First-principles data

SrPb [P4/mmm]
functional: SCAN
remark: doubtful: it includes the strain energy of another functional's geometry
ΔE_mix vs. Fm-3m Sr and Fm-3m Pb: -736.9 meV atom⁻¹